r2SCAN meta-GGA run on CsBa2Al2F11 (space group I4/mmm) finished: mean Bader basin volume (Cs) = 35.5 Å³, mean Bader basin volume (Ba) = 22.9 Å³, mean Bader basin volume (Al) = 3.0 Å³, mean Bader basin volume (F) = 14.7 Å³
r2SCAN meta-GGA run on Y2AgAu3Al4 (001) surface (space group P-4m2), Y-terminated, with Au beneath and, on the other side, Al-terminated, with AgAu beneath finished: mean surface energy = 1.46 J/m², mean tensile surface stress averaged over directions = 1.0 N/m
r2SCAN meta-GGA run on Mg2Pt3Al9 (space group Cmcm) finished: mean interband ε2 from 800 to 2500 nm = 35
r2SCAN+rVV10 run on NaTl3Se2 (space group C2/m) finished: field gradient Vzz (Na) = -0.33 ×10²¹ V/m², field gradient's asymmetry (Na) = 1, quadrupole coupling size (Na) = 0.840 MHz, highest NQR line (Na) = 0.485 MHz
r2SCAN+rVV10 run on 1L molybdenum diselenide in contact with bismuth(0001) finished: unrelaxed work of separation = 0.291 J/m², spacing = 3.333 Å, work function of the contact = 4.035 eV, change of vacuum level on adding the sheet = 0.058 eV
HSE06 with spin–orbit coupling run on In3AlF6 (space group Fmmm), electrons finished: Seebeck coefficient at 900 K (doping 1e+18 per cm³) = -688 μV/K, Seebeck coefficient at 900 K (doping 1e+19 per cm³) = -489 μV/K, Seebeck coefficient at 900 K (doping 1e+20 per cm³) = -292 μV/K, Seebeck coefficient at 900 K (doping 1e+21 per cm³) = -108 μV/K
r2SCAN meta-GGA run on Zr4RuBi2 (space group I4/mcm) finished: field gradient Vzz (Zr) = 4.84 ×10²¹ V/m², field gradient's asymmetry (Zr) = 0.08, quadrupole coupling size (Zr) = 20.6 MHz, highest NQR line (Zr) = 6.18 MHz, field gradient Vzz (Ru) = -2.50 ×10²¹ V/m², field gradient's asymmetry (Ru) = 0.00
r2SCAN meta-GGA run on Mg4MnPt5 (space group P4/mmm) finished: sizes of spin moments (with spin-orbit coupling, Mn) = 4.07 μB